DFT results

crystal & symmetry & system & theory & span of ⁵⁷Fe chemical isomer shifts among the iron sites [mm/s] & QS of ⁵⁷Fe [mm/s] \\
\hline
FePtTe3 & Pc & element: Fe & DFT (r2SCAN) & 0.00 & 1.36 \\